DFT results

r2SCAN+rVV10 predicts that Y5Se6 [C2/m] has a number of electrons in occupied 4d states per Y atom of 2.1, a number of electrons in occupied 4p states per Se atom of 4.6 and a selenium 4p band centre (filled states only, Fermi level at zero) of -4.59 eV.